Simulation summary

At the r2SCAN with HSE06 band edges level, a Si-on-N antisite defect (Si_N) in LiSi2N3 (Cmc2_1) (Wyckoff site 4a, x = 0, y = 0.23, z = 0.57) (remark: further charges may be stable) shows an ε(3+/2+) − E_v of 0.72 eV, an E_c − ε(3+/2+) of 5.79 eV, an ε(2+/+) − E_v of 1.99 eV, an E_c − ε(2+/+) of 4.52 eV, an ε(+/0) − E_v of 2.07 eV and a donor ionization energy (+/0) of 4.43 eV.